Simulation summary

Compound, Symmetry, Method, Cell volume V (20 atoms) [Å³]
monoclinic TiRhPt3, No. 12, r2SCAN, 297.6